At the r2SCAN+U+rVV10 level, Br2ClMnTl (space group P4/mmm) shows a total magnetic moment per atom of 0.00 μB/atom. At the r2SCAN+rVV10 level, CaHg2Se3 (space group Imm2) shows a total magnetic moment per atom of 0.00 μB/atom.